Simulation summary

IrMnS3 (space group No. 148) | r2SCAN with spin–orbit coupling | Ir orbital moment for magnetization along the c axis 0.022 Bohr magnetons | S orbital moment for magnetization along the c axis 0.006 Bohr magnetons | orbital moment μL of Ir for spins parallel to the a axis 0.014 Bohr magnetons | orbital moment μL of S for spins parallel to the a axis 0.007 Bohr magnetons
Mo3Fe3C (space group Fd-3m) | r2SCAN with spin–orbit coupling | orbital moment μL of Mo for spins parallel to the a axis -0.003 Bohr magnetons
AlNiPd2 (space group No. 69) | r2SCAN with spin–orbit coupling | orbital magnetic moment of nickel with spins along the b axis 0.043 Bohr magnetons
RuFeTaZr (space group No. 99) | r2SCAN with spin–orbit coupling | orbital moment μL of Fe for spins parallel to the a axis 0.035 Bohr magnetons | orbital moment μL of Ru for spins parallel to the a axis 0.007 Bohr magnetons
RhCo3 (space group No. 194) | r2SCAN with spin–orbit coupling | Co orbital moment for magnetization along the c axis 0.089 Bohr magnetons | orbital moment μL of Co for spins parallel to the a axis 0.084 Bohr magnetons
SnCr2TeO8 (space group No. 65) | r2SCAN with spin–orbit coupling | Cr orbital moment for magnetization along the c axis -0.030 Bohr magnetons
ScNb2Mn3 (space group P4/mmm) | r2SCAN with spin–orbit coupling | Nb orbital moment for magnetization along the c axis -0.026 Bohr magnetons | orbital moment μL of Sc for spins parallel to the a axis 0.000 Bohr magnetons | orbital moment μL of Nb for spins parallel to the a axis -0.024 Bohr magnetons
InGaVF6 (space group P312) | r2SCAN with spin–orbit coupling | V orbital moment for magnetization along the c axis -0.028 Bohr magnetons | orbital moment μL of V for spins parallel to the a axis -0.026 Bohr magnetons